Zn3V (space group P4/mmm) | r2SCAN | shear modulus μ: 70 GPa | tensile modulus: 172 GPa
Li3Sb (space group Fm-3m), +0.8% [110] uniaxial strain | PBEsol | calculated density: 3.445 g/cm^3 | mean distance to the closest neighbouring atom: 2.811 Å | shortest bond length from Sb to its first coordination sphere: 2.810 Å | longest Sb bond length in the first coordination shell: 2.821 Å | avg. transverse strain εT: -0.147 %; vs experiment: unstrained Li3Sb (β, Fm-3m): density = 3.29 g/cm³
YTe5 (space group P4/nmm), wavelength: 633, thickness: 10 | PBE, for the best-conducting or the mean polarisation | lowest plasmon excitation energy (polarization-averaged or polarized along the best-conducting direction): 16.06 eV
LiInO2 (space group I41/amd) | PBEsol | G_VRH: 57.32 GPa | Young's modulus E in the Hill approximation: 145.0 GPa | single-crystal elastic constant C11: 215.7 GPa | single-crystal elastic constant C12: 120.7 GPa | single-crystal elastic constant C13: 72.39 GPa